{"formula": "MoTa4", "sg": "R-3m, #166", "xc": "DFT (PBEsol)", "lowest q = 0 optical phonon frequency ν_opt (minus sign if imaginary) [1/cm]": 127.3, "ρ_ab (phonon-limited, 300 K) [μΩ-cm]": 16.29, "phonon resistivity ρ_ph parallel to c at T = 300 K [μΩ-cm]": 17.53, "λ": 0.726, "electronic mean free path ℓ at 300 K [nm]": 4.393}
{"formula": "Sc3PtO", "sg": "Pm-3m", "xc": "DFT (PBEsol)", "lowest q = 0 optical phonon frequency ν_opt (minus sign if imaginary) [1/cm]": 92.06}
{"formula": "CdSnTeO6", "sg": "P312", "xc": "MACE-MPA-0 (machine-learned potential)", "lowest q = 0 optical phonon frequency ν_opt (minus sign if imaginary) [1/cm]": 104.4}
{"formula": "SnAu2Sb", "sg": "R-3m, #166", "case": "-1.5% biaxial strain parallel to (11-20)", "xc": "DFT (r2SCAN)", "lowest q = 0 optical phonon frequency ν_opt (minus sign if imaginary) [1/cm]": 79.27}
{"formula": "NiRh2CoLa2", "sg": "C2/m, #12", "case": "+1.6% strain along [010], no Poisson relaxation", "xc": "MACE-MPA-0 (machine-learned potential)", "lowest q = 0 optical phonon frequency ν_opt (minus sign if imaginary) [1/cm]": 68.57}
{"formula": "In2Ga2As3Sb", "sg": "P3m1", "xc": "DFT-LDA", "lowest q = 0 optical phonon frequency ν_opt (minus sign if imaginary) [1/cm]": 29.07}
{"formula": "AuCuF6", "sg": "R-3", "case": "+1.5% shear strain between [0001] and [11-20]", "xc": "DFT (r2SCAN)", "lowest q = 0 optical phonon frequency ν_opt (minus sign if imaginary) [1/cm]": 73.95}
{"formula": "AlInCu2S2Se2", "sg": "P1, #1", "xc": "hybrid DFT (HSE06)", "lowest q = 0 optical phonon frequency ν_opt (minus sign if imaginary) [1/cm]": 65.93}